Computed values

r²SCAN+rVV10 predicts that monoclinic CaN [C2/m, monoclinic] has a magnetic moment of 0.00 μB/formula unit.